First-principles data

Formula & Symmetry & Method & Remark & Result \\
\hline
Mg₆LaZr & No. 123 & PBEsol & - & unit cell volume 187.9 Å³; number of formula units Z 1 \\
AgAu₅In & No. 15 & r2SCAN & - & unit cell volume 539.8 Å³; number of formula units Z 4; volume per atom 19.28 Å³ \\
half-Heusler TiPtSn & F-43m & PBEsol & - & unit cell volume 233.3 Å³; number of atoms in the cell 12; volume per atom 19.44 Å³ \\
Ba₂PdO₃ & No. 71 & r2SCAN & - & unit cell volume (12 atoms) 210.0 Å³; volume per atom 17.50 Å³ \\
RhSn₄ & No. 227 & PBE & - & unit cell volume 2022 Å³; number of formula units Z 16; volume per atom 25.28 Å³ \\
Hf₂Rh₆C & No. 225 & PBEsol & - & unit cell volume (36 atoms) 498.6 Å³; volume per atom 13.85 Å³ \\
TaAu & P4/mmm & r2SCAN & - & unit cell volume (2 atoms) 34.64 Å³ \\
Zr₃Sn & No. 194 & r2SCAN+rVV10 & - & unit cell volume (Z = 2) 176.7 Å³ \\
CdZnHf₄N₃ & No. 186 & r2SCAN & - & unit cell volume (18 atoms) 259.6 Å³ \\
hcp hafnium & No. 194 & revPBE & - & unit cell volume (2 atoms) 45.83 Å³; volume per atom 22.92 Å³ \\
Zn₃S₂Se & No. 8 & PBEsol & - & unit cell volume 485.2 Å³; number of atoms in the cell 24 \\
PuOs₂ & No. 194 & r2SCAN & doubtful & unit cell volume (12 atoms) 215.7 Å³ \\
ilmenite cadmium titanate & - & MACE-MPA-0 (machine-learned potential) & - & unit cell volume (hexagonal axes, 30 atoms) 367.4 Å³ \\
Ba3Ti3O8 & P-1 & r2SCAN+U & - & unit cell volume (14 atoms) 198.4 Å³ \\
In3AlGa2P6 & P31m & PBE+D4 & - & unit cell volume (12 atoms) 274.8 Å³ \\
shandite-type Ni₃Pb₂Se₂ & - & r2SCAN & - & unit cell volume (hexagonal axes) 396.9 Å³; number of formula units Z 3 \\